At the PBEsol+DMFT level, MnLiTl2H6 (P-3m1) (at 6 GPa) shows a γ of 46.23 mJ/(mol K²).
According to r²SCAN+rVV10, 1T-HfSe2 (P-3m1) has a vibrational entropy S_vib at T = 50 K of 15.3 J/(mol K), a vibrational entropy S_vib at T = 100 K of 42.9 J/(mol K), a vibrational entropy S_vib at T = 200 K of 85.5 J/(mol K), a vibrational entropy S_vib at T = 298 K of 113.7 J/(mol K), a vibrational entropy S_vib at T = 600 K of 164.7 J/(mol K) and a vibrational entropy S_vib at T = 1000 K of 202.8 J/(mol K).
At the DFT-r2SCAN level, In2Al2PBi3 (P-4m2) shows a frequency of the lowest Γ-point optical mode (negative values denote imaginary frequencies) of 31.79 cm⁻¹, an average linear thermal expansion coefficient at room temperature of 5.805 ×10⁻⁶ K⁻¹, a mean Gruneisen parameter ⟨γ⟩ (300 K) of 0.659, a Cp (300 K) of 188.24 J/(mol K) and a S at 298.15 K of 316.48 J/(mol K).
At the DFT-r2SCAN level, RhZr2 (Cmcm) shows a hull distance of 45 meV/atom, an E_coh of 6.15 eV atom⁻¹, an electronic density of states at the Fermi level N(EF) of 0.77 per eV per atom, an unrenormalized Sommerfeld coefficient γ0 of 5.43 mJ/(mol K²) and a crystallographic density Dx of 8.24 g/cc.
According to DFT-r2SCAN, In5Mg3 (I4/mmm) has a hull distance of 17 meV/atom, an E_coh of 2.24 eV atom⁻¹, an electronic density of states at the Fermi level N(EF) of 0.36 per eV per atom, an unrenormalized Sommerfeld coefficient γ0 of 6.88 mJ/(mol K²) and a crystallographic density Dx of 5.71 g/cc.
At the DFT-r2SCAN level, ThH2S3O12 (P-1) shows an isochoric molar heat capacity at 50 K of 59 J/(mol K), an isochoric molar heat capacity at 100 K of 126 J/(mol K), an isochoric molar heat capacity at 200 K of 209 J/(mol K), an isochoric molar heat capacity at 298 K of 265 J/(mol K), an isochoric molar heat capacity at 600 K of 362 J/(mol K) and an isochoric molar heat capacity at 1000 K of 407 J/(mol K).
According to r²SCAN+U, Tb2CoS2O14Te2 (P-1) has a vibrational entropy S_vib at T = 50 K of 38 J/(mol K), a vibrational entropy S_vib at T = 100 K of 124 J/(mol K), a vibrational entropy S_vib at T = 200 K of 290 J/(mol K), a vibrational entropy S_vib at T = 298 K of 424 J/(mol K), a vibrational entropy S_vib at T = 600 K of 718 J/(mol K) and a vibrational entropy S_vib at T = 1000 K of 966 J/(mol K).
According to DFT-r2SCAN, La2Ge2Si (C2/m) has a hull distance of 38 meV/atom, an E_coh of 4.87 eV atom⁻¹, an electronic density of states at the Fermi level N(EF) of 0.45 per eV per atom, an unrenormalized Sommerfeld coefficient γ0 of 5.25 mJ/(mol K²) and a crystallographic density Dx of 6.06 g/cc.
At the DFT-r2SCAN level, ZnNi3Ca4 (Pmm2) shows a hull distance of 41 meV/atom, an E_coh of 3.09 eV atom⁻¹, an electronic density of states at the Fermi level N(EF) of 0.60 per eV per atom, an unrenormalized Sommerfeld coefficient γ0 of 11.28 mJ/(mol K²) and a crystallographic density Dx of 3.65 g/cc.
At the PBEsol+DMFT level, NiCo5 (P4/mmm) shows a γ of 93.48 mJ/(mol K²).
Experimentally, ZnSe (F-43m) has a standard entropy of 16.8 cal/(mol K) (298 K). At the PET-OMAD-S (machine-learned potential) level, hexagonal ZnSe shows a S at 298.15 K of 72.78 J/(mol K).
When CoAs2 (P21/c) is measured, the standard entropy is 92.9 J/(mol K) (298 K). At the DFT-PBEsol level, monoclinic CoAs2 shows a frequency of the lowest Γ-point optical mode (negative values denote imaginary frequencies) of 100.6 cm⁻¹, an average linear thermal expansion coefficient at room temperature of 7.774 ×10⁻⁶ K⁻¹, a mean Gruneisen parameter ⟨γ⟩ (300 K) of 1.385, a Cp (300 K) of 68.40 J/(mol K) and a S at 298.15 K of 78.15 J/(mol K).